r2SCAN+rVV10 gives Co(C₁₀H₈N₂)(C₂O₄) [C2] a constant-volume heat capacity at 50 K of 57 J/(mol K), a constant-volume heat capacity at 100 K of 113 J/(mol K), a constant-volume heat capacity at 200 K of 197 J/(mol K), a constant-volume heat capacity at 298 K of 270 J/(mol K), a constant-volume heat capacity at 600 K of 437 J/(mol K) and a constant-volume heat capacity at 1000 K of 543 J/(mol K). r²SCAN gives CuAl₃As₂Se₂ [P4̄m2] a lattice vibrational entropy at 50 K of 25.6 J/(mol K), a lattice vibrational entropy at 100 K of 78.4 J/(mol K), a lattice vibrational entropy at 200 K of 172.0 J/(mol K), a lattice vibrational entropy at 298 K of 240.0 J/(mol K), a lattice vibrational entropy at 600 K of 371.2 J/(mol K) and a lattice vibrational entropy at 1000 K of 472.0 J/(mol K). r²SCAN predicts that Ti₂MnPt₂CuAl₂ [P4̄m2] has an energy above hull (E_hull) of 30 meV/atom, a cohesive energy of 5.12 eV per atom, a density of states at the Fermi energy of 0.51 per eV per atom, a Sommerfeld parameter γ from the bare DOS at E_F of 9.60 mJ/(mol K²), a mass density of 9.44 g/cm3 and an E_form (SOC) of -0.742 eV per atom. PBEsol+DMFT predicts that WVS4 [Cmm2] has a linear specific heat coefficient γ of 7.848 mJ/(mol K²).